At the r²SCAN+rVV10 level, BiNpCl2F6 (space group Pmmn) shows a net magnetic moment of 0.00 μB/formula unit.
According to PBE+U, Ca2Co2SiO7 (space group P-421m) has a net magnetic moment of 0.00 μB/formula unit.
According to r²SCAN+rVV10, LiCuIn2Te4 (space group P222_1) has a net magnetic moment of 0.00 μB/formula unit.
At the r²SCAN+rVV10 level, Cd2Ge2AsP3 (space group C2) shows a net magnetic moment of 0.00 μB/formula unit.